Computed values

Within r2SCAN meta-GGA, TaNi7As2 (I4/mmm) is found to have a cell volume (20 atoms) of 256.0 Å³.

Within r2SCAN+U, KFe2(PO4)2 (P2_1/c) is found to have a conventional cell volume (Z = 4) of 656.8 Å³.

Within PET-OMat-S (machine-learned potential), YMgBiSb (P4/nmm) is found to have a volume of the unit cell (Z = 2) of 216.6 Å³.

Within GFN1-xTB (tight binding), In3Ga3AlBN8 (Cm) is found to have a volume of the conventional unit cell (32 atoms) of 429.4 Å³.

Within WC, RbLiZrF6 (P312) is found to have a unit cell volume (9 atoms) of 157.5 Å³.

Within r2SCAN meta-GGA, Mg3Cd5SbN (P4mm) is found to have a conventional cell volume of 764.4 Å³ and a number of atoms in the cell of 40.

Within r2SCAN meta-GGA, La2Mn3O9 (C2/m) is found to have a unit cell volume (112 atoms) of 1289 Å³.

Within r2SCAN meta-GGA, Fe2PtB2 (Cmmm) is found to have a volume of the conventional unit cell of 99.00 Å³ and a number of atoms in the cell of 10.

Within r2SCAN meta-GGA, Fe (Im-3m) (remark: doubtful) is found to have a cell volume of 23.41 Å³ and a number of atoms in the cell of 2.

Within r2SCAN meta-GGA, Cu13Co2 (C2/m) is found to have a unit cell volume (Z = 2) of 344.8 Å³ and a volume per atom of 11.49 Å³.

Pt2Ga (Pnma) was studied in r2SCAN meta-GGA, where its conventional cell volume equals 178.8 Å³ and its number of formula units Z equals 4.

Within r2SCAN+rVV10, Ti4Te5 (C2/m) is found to have a volume of the conventional unit cell (Z = 4) of 877.7 Å³ and a volume per atom of 24.38 Å³.

hexagonal Bi2Ge2Te5 (P-3m1) was studied in rev-vdW-DF2, where its cell volume V (9 atoms) equals 281.8 Å³.

Within DFT (PBEsol), HfIrCoAl (F-43m) is found to have a unit cell volume of 232.3 Å³ and a number of formula units Z of 4.

MnZn2Al6 (P-62c) was studied in r2SCAN meta-GGA (remark: doubtful), where its unit cell volume (18 atoms) equals 270.4 Å³.

RhCuAl6 (Cmmm) was studied in PET-OMAD-S (machine-learned potential), where its unit-cell volume (Z = 2) equals 234.7 Å³ and its volume per atom equals 14.67 Å³.

AlIrTa2O8 (P-42_1m) was studied in HSE06 hybrid DFT, where its volume of the conventional unit cell equals 257.3 Å³, its number of formula units Z equals 2 and its volume per atom equals 10.72 Å³.

In (I4/mmm) was studied in DFT (PBEsol), where its volume of the unit cell (2 atoms) equals 50.50 Å³ and its volume per atom equals 25.25 Å³.

Within DFT (PBE), Y2Fe3Pt (R-3m) is found to have a unit-cell volume (hexagonal axes, Z = 3) of 306.5 Å³.

Within r2SCAN+U, CrVO3 (C2) is found to have a unit cell volume (40 atoms) of 397.2 Å³.

Within DFT (PBE), Na3SbS3 (R3c) is found to have a cell volume (hexagonal axes, 42 atoms) of 1037 Å³.

Within r2SCAN meta-GGA, BaAl2HfO6 (C2/c) is found to have a volume of the unit cell (Z = 8) of 1122 Å³.

ZrTaAg (P4/nmm) was studied in r2SCAN meta-GGA, where its unit cell volume equals 115.3 Å³ and its number of formula units Z equals 2.

Within r2SCAN meta-GGA, Fe3Co (R-3m) is found to have a cell volume V (hexagonal axes, 12 atoms) of 137.6 Å³.

ordered W0.5Mo0.5O3 (Pmm2) was studied in SevenNet-l3i5 (machine-learned potential), where its unit cell volume equals 116.6 Å³ and its number of atoms in the cell equals 8.

Within DFT (PBEsol), Cr2N (P-3m1) is found to have a volume of the conventional unit cell (3 atoms) of 28.56 Å³.

M'-GdTaO4 was studied in r2SCAN meta-GGA, where its unit cell volume equals 151.6 Å³ and its number of formula units Z equals 2.

Within vdW-DF3-opt2, HfTiMoNi (P4mm) is found to have a unit-cell volume (4 atoms) of 62.36 Å³.

W3MoS8 (Imm2) was studied in PET-OMAD-S+D3(BJ) (machine-learned potential), where its conventional cell volume equals 395.2 Å³ and its number of formula units Z equals 2.

Within GFN1-xTB (tight binding), GaAlInBP4 (Pm) is found to have a conventional cell volume (Z = 1) of 159.9 Å³.

CsCl-type RhIn (Pm-3m) was studied in PET-OMat-S (machine-learned potential), where its unit cell volume (2 atoms) equals 33.94 Å³ and its volume per atom equals 16.97 Å³.

Within r2SCAN meta-GGA, Ba4Pd3Zn (Pmm2) is found to have a cell volume V of 256.8 Å³, a number of formula units Z of 1 and a volume per atom of 32.10 Å³.